[r²SCAN] Ra₂EuRhO₆ (Fm-3m, no. 225): absolute value of the spin moment μS at the Eu site (SOC included) = 5.98 μ_B, absolute value of the spin moment μS at the Rh site (SOC included) = 0.93 μ_B, absolute value of the spin moment μS at the O site (SOC included) = 0.17 μ_B, net spin magnetic moment including spin–orbit interaction = 3.99 μB per formula unit
[r2SCAN+rVV10] Tl₃Pr₂TbS₆ (C2/m, no. 12) (remark: 4f levels left out): energy above hull (E_hull) = 4 meV/atom, ρ = 6.30 g/cm³, formation energy per atom including spin-orbit coupling = -1.650 eV atom⁻¹
[HSE] NiPtAs₄ (P2₁/c, no. 14): computed Eg^SOC = 0.00 eV
[HSE06 + SOC] ordered Hg₀.₅Zn₀.₅Se₀.₅S₀.₅ (R3m, no. 160), valence-band holes: thermoelectric power (TEP) at 600 K with doping of 1e+18 per cubic centimetre = 621 uV/K, thermoelectric power (TEP) at 600 K with doping of 1e+19 per cubic centimetre = 424 uV/K, thermoelectric power (TEP) at 600 K with doping of 1e+20 per cubic centimetre = 238 uV/K, thermoelectric power (TEP) at 600 K with doping of 1e+21 per cubic centimetre = 100 uV/K
[r²SCAN] Na₂RuNbO₆ (P2₁/c, no. 14): Ru–O nearest-neighbor distance = 1.93 Å, Nb–O nearest-neighbor distance = 1.97 Å, Na–O nearest-neighbor distance = 2.39 Å
[HSE] NbIr₅ (Cmmm, no. 65): electronic density of states near the Fermi level (within about 0.2 eV) = 0.394 states/eV per atom
[r²SCAN] Ti8Al4CO3 (P-3m1), (0001) surface, ending in Al over Ti, O, Ti, Al, Ti, O, Ti, Al and Ti: work function = 4.26 eV
[SCAN+rVV10] Hf₃TeSe (Cmcm, no. 63): mean atomic volume = 23.3 A^3/atom
[r2SCANh, of the electrons alone, at long wavelengths] Zn₂SnS₄ (I-42m, no. 121): birefringence = 0.057, refractive index = 2.311
[r²SCAN] Mg₂Pt₂ZnSi (Ibam, no. 72): mean atomic volume = 16.7 A^3/atom
[r2SCAN+U+rVV10] vanadium(II) bromide (P-3m1, no. 164), at 300 K: 100 × F_cubic/F_harmonic at classical thermal displacements = 20, percentage of the inverse lifetime of heat-carrying phonons due to four-phonon collisions = 14, percentage contribution of tunneling to thermal conductivity = 0.00
[r2SCAN+rVV10] orthorhombic antiperovskite Ba₃GeO: average phonon frequency of the Ba atoms = 80 cm⁻¹, average phonon frequency of the Ge atoms = 102 cm⁻¹, average phonon frequency of the O atoms = 243 cm⁻¹